First-principles data

amorphous Si52Al30B10Ba8 oxide; r²SCAN+rVV10 (remark: a learned potential made the glass; this method failed its lab check; its conductivities tend to be low); Allen–Feldman thermal conductivity κ$_{AF}$ at T = 600 K 1.01 W/mK
CrAu$_{2}$ (I4/mmm), V$_{\mathrm{Au}}^{×}$, supercell of 24 atoms; r²SCAN; electronic density of states near the Fermi level (within about 0.4 eV) 0.526 states/eV per atom; total magnetization of the cell 0.081 μ_B; largest local magnetic moment (spin contribution) 3.869 μ_B; spin polarisation of the electronic states near the Fermi level -0.23 %
Cs$_{4}$AgIBr$_{2}$ (P2/m); r²SCAN+rVV10; volume 50.7 Å³ per atom
K2CeDySe4 (P2/m); r²SCAN+rVV10 shifted to the HSE06 gap (remark: 4f levels left out); lowest photon energy with direct absorption coefficient α$_{dir}$ ≥ 1 μm⁻¹ 2.93 eV; theoretical excess of the optical onset over the energy gap 0.16 eV; lowest photon energy with direct absorption coefficient α$_{dir}$ ≥ 10 μm⁻¹ 4.93 eV; direct optical absorption coefficient α at λ = 589 nm 0.00 per μm; theoretical maximum power conversion efficiency of a 0.5 μm thick solar cell from direct absorption 3.6 %
Sc2Cu2Sb (P4/mbm); r²SCAN; imaginary part of the interband dielectric function at 0.5 eV 21; imaginary part of the interband dielectric function at 0.75 eV 28; imaginary part of the interband dielectric function at 1 eV 38; imaginary part of the interband dielectric function at 1.25 eV 36; imaginary part of the interband dielectric function at 1.5 eV 23; imaginary part of the interband dielectric function at 2 eV 21
MnTi(BO3)2 (R-3), at 600 K; r²SCAN+U; κ$_{L}$ 4.8 W/mK; isotopically pure lattice thermal conductivity 4.8 W/mK; phonon thermal conductivity for a grain size of 100 nm 4.0 W/mK; lattice component of thermal diffusivity 1.3 mm²/s; volumetric heat capacity at constant volume 3.67 MJ/(m³ K); heat-capacity-weighted anharmonic linewidth-to-frequency ratio in percent 2.9
C$_{15}$H$_{19}$BBr$_{2}$Fe (P-1); r²SCAN+rVV10; effective mass of electrons 4.40 m₀
CaMg$_{3}$ (P6$_{3}$/mmc), Sr$_{\mathrm{Ca}}$, 1-in-12 replacement; r²SCAN; ΔE$_{sub}$ 0.22 eV
CaYPd$_{2}$In$_{4}$ (Amm2); r²SCAN; imaginary part of the interband dielectric function at 3 eV 11; imaginary part of the interband dielectric function at 5 eV 5.8
Ba$_{2}$SnS$_{3}$ (C2/c); r²SCAN; Ba-site bond length averaged over the 6 nearest neighbours 3.172 angstrom
FeMnO$_{3}$ (P2$_{1}$/m); GGA-PBEsol; magnetic moment 1.40 Bohr magnetons per atom
Mg$_{5}$Rh$_{6}$As (Immm); r²SCAN; G 78.2 GPa; E-modulus 198 GPa; Poisson's ratio 0.26; theoretical density 7.79 g/cc; modulus of hydrostatic compression 140 GPa; universal anisotropy index A^U 0.04
K$_{3}$Cu$_{2}$HgCl$_{9}$ (C2/m); r²SCAN+rVV10; formation enthalpy -1.39 eV atom⁻¹
Ag$_{4}$CdGe$_{2}$S$_{7}$ (Cc); r²SCAN+SOC (remark: The undoped crystal's own electrons and holes change the coefficient by 10 μV/K or more up to 10¹⁸ per cm³ at 900 K, and the second set's often at heavier doping and lower temperature too. Those values hang on the gap, and on giving electrons and holes the same relaxation time. r2SCAN usually makes a gap too narrow. HSE06 gives these bands a gap of 1.85 eV); intrinsic thermopower at 900 K with a scattering rate proportional to the density of states -592 μV/K
NiMn$_{4}$O$_{8}$ (C2/m); r²SCAN+U; spontaneous magnetization 0.33 T; spin polarisation P(E$_{F}$) 100 %
LuBiS$_{3}$ (R3c); r²SCAN (remark: with spin-orbit coupling); energy above the convex hull of competing phases 37 meV per atom
RbAlF$_{4}$ (001) (P4/mbm)/Y$_{3}$TaO$_{7}$ (010) (C222$_{1}$) stack; r²SCAN+rVV10 with HSE06 band edges; E$_{v}$(RbAlF$_{4}$) - E$_{v}$(Y$_{3}$TaO$_{7}$) -3.08 eV; E$_{c}$(RbAlF$_{4}$) - E$_{c}$(Y$_{3}$TaO$_{7}$) 1.51 eV
Rb$_{2}$SnTeSe$_{2}$ (P-1); r²SCAN+rVV10; 4p-projected electron count per Rb site in the occupied bands 6.0; occupied Rb 4p band center relative to the valence band maximum -10.55 eV; 5s-projected electron count per Sn site in the occupied bands 1.3; occupied Sn 5s band center relative to the valence band maximum -7.64 eV; 5p-projected electron count per Sn site in the occupied bands 2.1; 5s-projected electron count per Te site in the occupied bands 1.8
Cs3NaSe (Pm-3m); GGA-PBEsol; theoretical minimum direct band gap 0.580 eV
NaYMnWO$_{6}$ (P2$_{1}$); r²SCAN+U; G 62 GPa; E-modulus 160 GPa
CrSnSe$_{3}$ (R-3); HSE; theoretical energy gap 0.90 eV
CuMg$_{2}$Ta$_{2}$O$_{8}$ (C2/c); r²SCAN; pressure coefficient of the band gap dE_g/dP -17.1 meV/GPa; theoretical volumetric deformation potential of the energy gap 2.35 eV; theoretical V(∂E$_{g}$^dir/∂V) 2.41 eV; normalized volume derivative of the magnetic moment, (V/M)(dM/dV) -0.06; modulus of hydrostatic compression 138 GPa
C28H32MnN10O8 (P-1); HSE; theoretical energy gap 3.69 eV
Ba$_{2}$RuN$_{2}$ (I4/mmm), V$_{\mathrm{Ru}}^{×}$, 25 atoms per supercell, pure elements as reference; vdW-DF-cx (remark: doubtful: it includes the strain energy of another functional's geometry); formation enthalpy 1.79 eV
(NH$_{4}$)$_{3}$(HSO$_{4}$)(SO$_{4}$) (C2); r²SCAN+SOC; r2SCAN+SOC band gap 5.77 eV
CaAu$_{6}$Al$_{3}$ (P1); r²SCAN; reflectance at 450 nm 63 %; reflectance at 550 nm 67 %; reflectance at 633 nm 71 %; reflectance at 650 nm 72 %
Sc$_{3}$Ir$_{4}$Al$_{8}$ (Fm-3m); r²SCAN; real permittivity ε′ at 633 nm 4.9; imaginary part of the relative permittivity at 633 nm 13
AlB$_{6}$Sb$_{7}$ (R3); GGA-PBEsol; effective mass of electrons 0.30 m₀
CuSbOSe (Pmc2$_{1}$); r²SCAN shifted to the HSE06 gap; refractive index along the a axis at 589 nm 3.97; index of refraction for b-polarized light (589 nm) 3.26; refractive index along the c axis at 589 nm 3.30
BaSrF2 (R-3m), +3% biaxial strain in the (0001) plane, other dimensions held; GGA-PBEsol; minimum optical phonon frequency ω$_{min}$ at the Γ point (imaginary modes negative) 69.09 1/cm
CuGeF$_{6}$ (P-1); r²SCAN; energy above hull (E$_{hull}$) 0.0 meV per atom; atomisation energy per atom 3.97 eV atom⁻¹; theoretical density 4.44 g/cc
SrLa$_{5}$As$_{6}$ (C2/m); r²SCAN+rVV10; average Bader volume of Sr 19.6 Å3; average Bader volume of La 23.1 Å3; average Bader volume of As 36.9 Å3